r²SCAN predicts that Zn3Tl2Se4 (Pmc21) has a density of 6.74 g/cm³, a signed distance to the hull of all other phases (positive above) of 84 meV atom⁻¹ and a crystal binding energy relative to isolated atoms of 2.71 eV/atom.

r²SCAN gives a sheet of ScSbSeTe2 (remark: doubtful) an IP of 6.0 eV.

r²SCAN predicts that Sc3Sr3Sb4 (P2/m) has a largest local moment of 0.50 Bohr magnetons, a saturation magnetisation μ_0M_s of 0.01 T, an absolute DOS spin polarization at E_F of 15 % and an energy by which FM order is favored over the best competing order of -39 meV per magnetic atom.

GGA-PBEsol predicts that ZnMg2O3 (I4/mmm) (+1% biaxial strain in the (100) plane) has a wavenumber of the lowest-lying optical phonon at the Brillouin zone centre (negative if imaginary) of 155.8 cm-1, a mean electronic dielectric constant ε_∞ of 3.875 and a static refractive index n(0) averaged over directions of 1.968.

r2SCAN+rVV10 gives C9H6CoN6O2 (C2/m) a Co local moment of 2.51 Bohr magnetons and an O local moment of 0.04 Bohr magnetons.

r2SCAN+rVV10 shifted to the HSE06 gap predicts that (C4H4N2)(C6H2O2F4) (P-1) has a n(0) of 1.71, a clamped-ion dielectric permittivity ε(∞) of 2.91, an optical constant n at 589 nm of 1.75, a long-wavelength Δn of 0.331, a Δn(589 nm) of 0.366 and an Abbe number (ν_d) of 23.

DFT-LDA gives Sn4SO7 (R3) a calculated minimum vertical band gap of 0.417 eV.

r2SCAN+rVV10 predicts that RbCaICl2 (P4/mmm) has an effective mass of electrons of 0.40 m₀.